nickel mercury fluoride (NiHgF₃) (space group #221); PBE+U; cell volume (Z = 1) 68.77 Å³; volume per atom 13.75 Å³
cobalt palladium silicide (Co₂Pd₃Si₁₀) (space group #71); PBEsol; unit-cell volume 430.0 Å³; number of atoms in the cell 30